Q: What does HSE06 + SOC give for electrons in ScIr3Si7 in R-3c?
A: The Seebeck coefficient at 300 K (doping 1e+18 per cm³) is -43 μV/K, the Seebeck coefficient at 300 K (doping 1e+19 per cm³) is -64 μV/K, the Seebeck coefficient at 300 K (doping 1e+20 per cm³) is -107 μV/K and the Seebeck coefficient at 300 K (doping 1e+21 per cm³) is -46 μV/K.

Q: What does r2SCAN+U + SOC give for holes in SrNiF6 in R-3m?
A: The Seebeck coefficient at 300 K (doping 1e+18 per cm³) is 667 μV/K, the Seebeck coefficient at 300 K (doping 1e+19 per cm³) is 469 μV/K, the Seebeck coefficient at 300 K (doping 1e+20 per cm³) is 276 μV/K and the Seebeck coefficient at 300 K (doping 1e+21 per cm³) is 116 μV/K.

Task: estimate the HSE06 + SOC result for holes in TeSe2O6 in P21/c.
Answer: Seebeck coefficient at 300 K (doping 1e+18 per cm³) 520 μV/K, Seebeck coefficient at 300 K (doping 1e+19 per cm³) 324 μV/K, Seebeck coefficient at 300 K (doping 1e+20 per cm³) 149 μV/K and Seebeck coefficient at 300 K (doping 1e+21 per cm³) 32 μV/K

Q: What does r2SCAN + SOC give for holes in the valence band of Hg2(H4TeO6)(H6TeO6)·2H2O in P-1, no. 2?
A: The Seebeck coefficient at 300 K (doping 1e+18 per cm³) is 637 μV/K, the Seebeck coefficient at 300 K (doping 1e+19 per cm³) is 440 μV/K, the Seebeck coefficient at 300 K (doping 1e+20 per cm³) is 250 μV/K and the Seebeck coefficient at 300 K (doping 1e+21 per cm³) is 94 μV/K.

Task: estimate the HSE06 + SOC result for holes in Li2ZrTeO6 in R3.
Answer: Seebeck coefficient at 300 K (doping 1e+18 per cm³) 774 μV/K, Seebeck coefficient at 300 K (doping 1e+19 per cm³) 575 μV/K, Seebeck coefficient at 300 K (doping 1e+20 per cm³) 377 μV/K and Seebeck coefficient at 300 K (doping 1e+21 per cm³) 183 μV/K

Task: estimate the r2SCAN + SOC result for electrons in wurtzite AlAs in P63mc.
Answer: Seebeck coefficient at 300 K (doping 1e+18 per cm³) -591 μV/K, Seebeck coefficient at 300 K (doping 1e+19 per cm³) -393 μV/K, Seebeck coefficient at 300 K (doping 1e+20 per cm³) -204 μV/K and Seebeck coefficient at 300 K (doping 1e+21 per cm³) -60 μV/K

Q: What does HSE06 + SOC give for electrons as charge carriers in La2ScTaO7 in Imma, no. 74?
A: The Seebeck coefficient at 300 K (doping 1e+18 per cm³) is -605 μV/K, the Seebeck coefficient at 300 K (doping 1e+19 per cm³) is -408 μV/K, the Seebeck coefficient at 300 K (doping 1e+20 per cm³) is -225 μV/K and the Seebeck coefficient at 300 K (doping 1e+21 per cm³) is -62 μV/K.

Task: estimate the HSE06 + SOC result for electrons in HgInPSe in R3m.
Answer: Seebeck coefficient at 300 K (doping 1e+18 per cm³) -142 μV/K and Seebeck coefficient at 300 K (doping 1e+19 per cm³) -46 μV/K

Q: What does r2SCAN + SOC give for holes in the valence band of Sb2SiTe4 in R-3m, no. 166 (remark: The undoped crystal's own electrons and holes change the coefficient by 10 μV/K or more up to 10¹⁸ per cm³ at 300 K, up to 10¹⁹ at 600 K and up to 10²⁰ at 900 K, and the second set's often at heavier doping and lower temperature too. Those values hang on the gap, and on giving electrons and holes the same relaxation time. r2SCAN usually makes a gap too narrow. HSE06 gives these bands a gap of 0.13 eV)?
A: The Seebeck coefficient at 300 K (doping 1e+18 per cm³) is 146 μV/K, the Seebeck coefficient at 300 K (doping 1e+19 per cm³) is 223 μV/K, the Seebeck coefficient at 300 K (doping 1e+20 per cm³) is 123 μV/K and the Seebeck coefficient at 300 K (doping 1e+21 per cm³) is 36 μV/K.

Task: estimate the r2SCAN + SOC result for electrons in Ba2PrSbO6 in Fm-3m.
Answer: Seebeck coefficient at 300 K (doping 1e+18 per cm³) -374 μV/K, Seebeck coefficient at 300 K (doping 1e+19 per cm³) -188 μV/K, Seebeck coefficient at 300 K (doping 1e+20 per cm³) -97 μV/K and Seebeck coefficient at 300 K (doping 1e+21 per cm³) -48 μV/K

Task: estimate the HSE06 + SOC result for holes in the valence band of Cd3BeTe4 in P-43m, no. 215.
Answer: Seebeck coefficient at 300 K (doping 1e+18 per cm³) 505 μV/K, Seebeck coefficient at 300 K (doping 1e+19 per cm³) 309 μV/K, Seebeck coefficient at 300 K (doping 1e+20 per cm³) 131 μV/K and Seebeck coefficient at 300 K (doping 1e+21 per cm³) 35 μV/K

Q: What does r2SCAN + SOC give for holes in the valence band of Sr3Al2Si2 in Immm, no. 71 (remark: The undoped crystal's own electrons and holes change the coefficient by 10 μV/K or more up to 10²¹ per cm³ at 300 K, up to 10²¹ at 600 K and up to 10²¹ at 900 K, and the second set's often at heavier doping and lower temperature too. Those values, of which some even have their sign reversed, hang on the overlap, and on giving electrons and holes the same relaxation time. r2SCAN can close a real gap. HSE06 gives these bands no gap)?
A: The Seebeck coefficient at 300 K (doping 1e+18 per cm³) is -2 μV/K, the Seebeck coefficient at 300 K (doping 1e+19 per cm³) is -2 μV/K, the Seebeck coefficient at 300 K (doping 1e+20 per cm³) is -2 μV/K and the Seebeck coefficient at 300 K (doping 1e+21 per cm³) is -5 μV/K.

Q: What does HSE06 + SOC give for electrons as charge carriers in Cu2Ga2TeS3 in C2, no. 5?
A: The Seebeck coefficient at 300 K (doping 1e+18 per cm³) is -274 μV/K, the Seebeck coefficient at 300 K (doping 1e+19 per cm³) is -108 μV/K and the Seebeck coefficient at 300 K (doping 1e+20 per cm³) is -30 μV/K.

Task: estimate the HSE06 + SOC result for electrons in Sr2NI in R-3m.
Answer: Seebeck coefficient at 300 K (doping 1e+18 per cm³) -521 μV/K, Seebeck coefficient at 300 K (doping 1e+19 per cm³) -325 μV/K, Seebeck coefficient at 300 K (doping 1e+20 per cm³) -145 μV/K and Seebeck coefficient at 300 K (doping 1e+21 per cm³) -39 μV/K

Q: What does HSE06 + SOC give for holes in the valence band of Cs2PdI2Br4 in I4/mmm, no. 139?
A: The Seebeck coefficient at 300 K (doping 1e+18 per cm³) is 518 μV/K, the Seebeck coefficient at 300 K (doping 1e+19 per cm³) is 324 μV/K, the Seebeck coefficient at 300 K (doping 1e+20 per cm³) is 162 μV/K and the Seebeck coefficient at 300 K (doping 1e+21 per cm³) is 64 μV/K.

Q: What does HSE06 + SOC give for electrons as charge carriers in CrVO4-type indium(III) phosphate in Cmcm, no. 63?
A: The Seebeck coefficient at 300 K (doping 1e+18 per cm³) is -369 μV/K, the Seebeck coefficient at 300 K (doping 1e+19 per cm³) is -182 μV/K and the Seebeck coefficient at 300 K (doping 1e+20 per cm³) is -54 μV/K.

Q: What does r2SCAN + SOC give for electrons as charge carriers in AsSe2 in C2/m, no. 12 (remark: The undoped crystal's own electrons and holes change the coefficient by 10 μV/K or more up to 10¹⁹ per cm³ at 900 K, and the second set's often at heavier doping and lower temperature too. Those values hang on the gap, and on giving electrons and holes the same relaxation time. r2SCAN usually makes a gap too narrow. HSE06 gives these bands a gap of 1.06 eV)?
A: The Seebeck coefficient at 300 K (doping 1e+18 per cm³) is -511 μV/K, the Seebeck coefficient at 300 K (doping 1e+19 per cm³) is -317 μV/K, the Seebeck coefficient at 300 K (doping 1e+20 per cm³) is -146 μV/K and the Seebeck coefficient at 300 K (doping 1e+21 per cm³) is -40 μV/K.

Task: estimate the r2SCAN + SOC result for holes in the valence band of In2GaAs3 in I-4m2, no. 119 (remark: The undoped crystal's own electrons and holes change the coefficient by 10 μV/K or more up to 10¹⁹ per cm³ at 600 K and up to 10¹⁹ at 900 K, and the second set's often at heavier doping and lower temperature too. Those values, of which some even have their sign reversed, hang on the gap, and on giving electrons and holes the same relaxation time. r2SCAN usually makes a gap too narrow. HSE06 gives these bands a gap of 0.49 eV).
Answer: Seebeck coefficient at 300 K (doping 1e+18 per cm³) 391 μV/K, Seebeck coefficient at 300 K (doping 1e+19 per cm³) 233 μV/K, Seebeck coefficient at 300 K (doping 1e+20 per cm³) 102 μV/K and Seebeck coefficient at 300 K (doping 1e+21 per cm³) 41 μV/K

Task: estimate the HSE06 + SOC result for electrons as charge carriers in Sr2SnO2Se2 in C2/m, no. 12.
Answer: Seebeck coefficient at 300 K (doping 1e+18 per cm³) -395 μV/K, Seebeck coefficient at 300 K (doping 1e+19 per cm³) -229 μV/K, Seebeck coefficient at 300 K (doping 1e+20 per cm³) -156 μV/K and Seebeck coefficient at 300 K (doping 1e+21 per cm³) -72 μV/K

Task: estimate the HSE06 + SOC result for holes in Ru2SbAs3 in Pm.
Answer: Seebeck coefficient at 300 K (doping 1e+18 per cm³) 451 μV/K, Seebeck coefficient at 300 K (doping 1e+19 per cm³) 263 μV/K, Seebeck coefficient at 300 K (doping 1e+20 per cm³) 114 μV/K and Seebeck coefficient at 300 K (doping 1e+21 per cm³) 56 μV/K

Task: estimate the r2SCAN + SOC result for electrons as charge carriers in Wadsley–Roth Nb12WO33.
Answer: Seebeck coefficient at 300 K (doping 1e+18 per cm³) -508 μV/K, Seebeck coefficient at 300 K (doping 1e+19 per cm³) -312 μV/K, Seebeck coefficient at 300 K (doping 1e+20 per cm³) -130 μV/K and Seebeck coefficient at 300 K (doping 1e+21 per cm³) -19 μV/K

Task: estimate the r2SCAN + SOC result for electrons as charge carriers in C10H16Li4N2O10 in P-1, no. 2 (remark: The electrons are so heavy that they may hop rather than move in bands, which the calculation assumes).
Answer: Seebeck coefficient at 300 K (doping 1e+18 per cm³) -759 μV/K, Seebeck coefficient at 300 K (doping 1e+19 per cm³) -560 μV/K, Seebeck coefficient at 300 K (doping 1e+20 per cm³) -361 μV/K and Seebeck coefficient at 300 K (doping 1e+21 per cm³) -153 μV/K

Task: estimate the HSE06 + SOC result for holes in the valence band of Rb2Pt3S4 in Fmmm, no. 69.
Answer: Seebeck coefficient at 300 K (doping 1e+18 per cm³) 502 μV/K, Seebeck coefficient at 300 K (doping 1e+19 per cm³) 307 μV/K, Seebeck coefficient at 300 K (doping 1e+20 per cm³) 135 μV/K and Seebeck coefficient at 300 K (doping 1e+21 per cm³) 62 μV/K

Q: What does HSE06 + SOC give for electrons as charge carriers in Cs4Sb2O5 in Cm, no. 8?
A: The Seebeck coefficient at 300 K (doping 1e+18 per cm³) is -587 μV/K, the Seebeck coefficient at 300 K (doping 1e+19 per cm³) is -391 μV/K, the Seebeck coefficient at 300 K (doping 1e+20 per cm³) is -213 μV/K and the Seebeck coefficient at 300 K (doping 1e+21 per cm³) is -90 μV/K.